Computed values

crystal	symmetry	method	result
Cu4SnGe	P-6m2	DFT-r2SCAN	unit cell volume 87.12 Å³; number of formula units Z 1
Li3VNi3O8	R-3m	DFT-PBE	unit-cell volume (hexagonal axes) 422.4 Å³; number of atoms in the cell 45
NbMoN	P3m1	DFT-PBEsol	unit cell volume 38.32 Å³; number of atoms in the cell 3
AuScOSe	P222_1	DFT-r2SCAN	unit cell volume 317.0 Å³; number of formula units Z 4